La2NiSnS6 (space group P-3m1) by r²SCAN+rVV10 -> volume 24 Å³ per atom